## Co2KRbCl8 (P-1, No. 2)
r2SCAN+U+rVV10 results
E_hull: 84 meV atom⁻¹
ρ: 2.55 g/cm^3